First-principles data

1. wurtzite GaN (P63mc, #186), iron–fluorine complex (Fe_Ga–F_i): HSE06 (remark: Fe_Ga–F_i(+1) can rearrange into a lower defect; Fe_Ga–F_i can rearrange into a lower defect) transition level ε(+/0) measured from the VBM 0.17 eV, transition level ε(+/0) measured down from the CBM 3.02 eV
2. Mg6SSe5 (C2/m, #12), fluorine substituting for selenium (F_Se), site 4g at 0 0.33 0: HSE06 transition level ε(+/0) measured from the VBM 2.76 eV, transition level ε(+/0) measured down from the CBM 0.01 eV